First-principles data

CaLaY2Te4 (Cmmm) by PET-OMat-S (machine-learned potential) => relative energy vs. P2/m ordering 18.98 meV per atom